Simulation summary

Crystal, Space group, Method, Real permittivity ε′ at 633 nm, ε2 at 633 nm
hexagonal Hf6RhGa2, P-62m, DFT-r2SCAN, 4.1, 19